Calculated properties

r2SCAN run on tetragonal Al₉Pd₂La [No. 141] finished: volume = 17 Å³ per atom
r2SCAN run on NiPd2Ag [P4/mmm] finished: volume = 14 Å³ per atom
r²SCAN+rVV10 run on Ag2RhSiSe5 [C2/m] finished: volume = 23 Å³ per atom
PBEsol run on orthorhombic Mo₁₀WTiTa₄ [No. 65] finished: volume = 16 Å³ per atom